Hg3TiO2F6 (R-3m), (0001)-oriented surface
functional: HSE06, as a correction to r²SCAN+rVV10
surface ionisation energy by HSE06 at the most stable face: 8.04 eV
surface electron affinity by HSE06: 5.44 eV